Q: What does r²SCAN give for CaAu2Si (P21/c)?
A: The unit cell volume (Z = 4) is 314.2 Å³.

Task: estimate the r²SCAN result for cesium sodium bromide (Cs$_{3}$Na$_{2}$Br$_{5}$) (#139).
Answer: unit cell volume 827.0 Å³, number of formula units Z 2 and volume per atom 41.35 Å³

Task: estimate the RPBE result for Mg2GeSe4 (Pnma).
Answer: unit cell volume 718.2 Å³ and number of atoms in the cell 28

Task: estimate the r²SCAN result for Sr$_{6}$N$_{3}$H$_{2}$I (#164).
Answer: unit cell volume 266.0 Å³, number of atoms in the cell 12 and volume per atom 22.17 Å³

Q: What does GGA-PBEsol give for In$_{2}$Cs$_{2}$Sb$_{2}$As (#14)?
A: The unit cell volume is 2037 Å³ and the number of formula units Z is 8.

Task: estimate the SCAN+rVV10 result for wolframite-type TaGaO$_{4}$.
Answer: unit cell volume (12 atoms) 126.4 Å³

Q: What does r2SCAN+rVV10 give for chromium tin sulfide (Cr$_{2}$Sn$_{2}$S$_{5}$) (#7)?
A: The unit cell volume (72 atoms) is 1457 Å³.

Q: What does r²SCAN give for nickel phosphide (Ni$_{2}$P) (#140)?
A: The unit cell volume (Z = 4) is 137.9 Å³.

Task: estimate the SevenNet-l3i5 (machine-learned potential) result for Al1 Ga2 In1 O6 (Cm).
Answer: unit cell volume 235.3 Å³, number of formula units Z 2 and volume per atom 11.76 Å³

Task: estimate the GGA-PBEsol result for yttrium scandium aluminum nitride (YSc$_{2}$AlN$_{4}$) (#139).
Answer: unit cell volume 182.8 Å³ and number of formula units Z 2

Q: What does B3PW91 give for cesium sodium indium chloride (CsNa$_{2}$InCl$_{6}$) (#146)?
A: The unit cell volume (hexagonal axes) is 911.9 Å³ and the number of formula units Z is 3.

Task: estimate the r2SCAN+rVV10 result for cesium strontium chloride (Cs$_{2}$SrCl$_{4}$) (#122).
Answer: unit cell volume (28 atoms) 907.5 Å³

Q: What does GGA-PBE give for lanthanum cobalt oxide (LaCoO$_{3}$) (#186)?
A: The unit cell volume (10 atoms) is 122.0 Å³.

Task: estimate the r2SCAN+U result for Cs2VF5 (P4/mmm).
Answer: unit cell volume 174.6 Å³, number of formula units Z 1 and volume per atom 21.83 Å³

Q: What does MACE-MPA-0 (machine-learned potential) give for ordered Zn$_{0.5}$Hg$_{0.5}$S$_{0.5}$Te$_{0.125}$Se$_{0.375}$ (#156)?
A: The unit cell volume is 417.2 Å³, the number of atoms in the cell is 16 and the volume per atom is 26.07 Å³.

Q: What does LDA give for intermetallic AuZr$_{2}$ (#139)?
A: The unit cell volume (6 atoms) is 120.4 Å³ and the volume per atom is 20.06 Å³.

Task: estimate the Tersoff (force field) result for 15R-SiC (#160).
Answer: unit cell volume (hexagonal axes) 302.6 Å³, number of formula units Z 15 and volume per atom 10.09 Å³

Task: estimate the PET-OMAD-S (machine-learned potential) result for Pb$_{7}$MgSe$_{7}$S (#8).
Answer: unit cell volume 866.4 Å³ and number of atoms in the cell 32

Q: What does GGA-PBE give for tungsten oxide (WO$_{3}$) (#61)?
A: The unit cell volume is 458.0 Å³, the number of atoms in the cell is 32 and the volume per atom is 14.31 Å³.

Task: estimate the GGA-PBEsol result for Mg$_{4}$Se$_{3}$S (#221).
Answer: unit cell volume 159.7 Å³ and number of formula units Z 1

Task: estimate the r²SCAN result for γ-Si$_{3}$N$_{4}$ (#227).
Answer: unit cell volume 462.0 Å³ and number of atoms in the cell 56

Task: estimate the PET-MAD-S 1.6 (machine-learned potential) result for hafnium zirconium gallium silicide (Hf$_{3}$ZrGaSi) (#5).
Answer: unit cell volume (12 atoms) 231.4 Å³

Q: What does rSCAN give for lanthanum iodide (LaI$_{2}$) (#225)?
A: The unit cell volume is 481.4 Å³ and the number of atoms in the cell is 12.

Task: estimate the r2SCAN+rVV10 result for K2Ba (P63/mmc).
Answer: unit cell volume 429.1 Å³, number of atoms in the cell 6 and volume per atom 71.51 Å³

Task: estimate the r2SCAN+rVV10 result for Rb$_{2}$P$_{2}$S$_{6}$ (#71).
Answer: unit cell volume (Z = 2) 534.6 Å³

Q: What does GGA-PBEsol give for yttrium tin carbide (Y$_{3}$SnC) (#221)?
A: The unit cell volume (5 atoms) is 113.0 Å³.

Q: What does LDA give for Ca4SSe3 (P4/mmm)?
A: The unit cell volume (8 atoms) is 189.5 Å³.

Q: What does LDA give for vulcanite CuTe (#59)?
A: The unit cell volume is 84.23 Å³ and the number of formula units Z is 2.

Q: What does HSE06 give for intermetallic TiMo$_{5}$NiPt (#25)?
A: The unit cell volume (Z = 1) is 118.5 Å³ and the volume per atom is 14.82 Å³.

Task: estimate the B3LYP result for 1T-TiTe2 (P-3m1) (remark: it relaxed far from the starting structure).
Answer: unit cell volume (Z = 1) 127.9 Å³ and volume per atom 42.65 Å³

Task: estimate the r²SCAN result for beryllium tin antimonide (BeSnSb$_{2}$) (#122).
Answer: unit cell volume (Z = 4) 452.2 Å³

Task: estimate the GGA-PBEsol result for Na3TlTe3 (Pm-3m).
Answer: unit cell volume 240.3 Å³ and number of atoms in the cell 7